Computed values

r2SCAN+rVV10 gives As₂GeSe₄ [R3̄m, No. 166] a geometric thickness of one layer (without vdW radii) of 9.69 angstrom, a lattice strain on going from bulk to free-standing monolayer of -0.3 %, a bulk interlayer spacing of 12.57 angstrom and a shortest interlayer contact of 3.64 angstrom.
r2SCAN+rVV10 gives BiInS₂ [P3m1, No. 156] a geometric thickness of one layer (without vdW radii) of 5.04 angstrom, a lattice strain on going from bulk to free-standing monolayer of -0.2 %, a bulk interlayer spacing of 8.61 angstrom and a shortest interlayer contact of 3.54 angstrom.
r2SCAN+rVV10 predicts that MnSe₄V [C2/m, No. 12] has a geometric thickness of one layer (without vdW radii) of 2.97 angstrom, a lattice strain on going from bulk to free-standing monolayer of -1.2 %, a bulk interlayer spacing of 5.82 angstrom and a shortest interlayer contact of 3.54 angstrom.
r2SCAN+rVV10 predicts that GeSb₂Te₄ [R3m, No. 160] has a geometric thickness of one layer (without vdW radii) of 11.05 angstrom, a lattice strain on going from bulk to free-standing monolayer of 0.0 %, a bulk interlayer spacing of 14.26 angstrom and a shortest interlayer contact of 4.03 angstrom.
r2SCAN+rVV10 gives AuNSr₆ [C2/m, No. 12] a geometric thickness of one layer (without vdW radii) of 3.68 angstrom, a bulk interlayer spacing of 6.24 angstrom and a shortest interlayer contact of 4.39 angstrom.
r2SCAN+rVV10 gives Sb4Te3Se3 [Cm] a geometric thickness of one layer (without vdW radii) of 7.15 angstrom, a bulk interlayer spacing of 10.05 angstrom and a shortest interlayer contact of 3.80 angstrom.
r2SCAN+rVV10 predicts that Bi₂Pb₄Se₅Te₂ [R3̄m, No. 166] has a geometric thickness of one layer (without vdW radii) of 21.44 angstrom, a lattice strain on going from bulk to free-standing monolayer of -0.2 %, a bulk interlayer spacing of 24.50 angstrom and a shortest interlayer contact of 3.98 angstrom.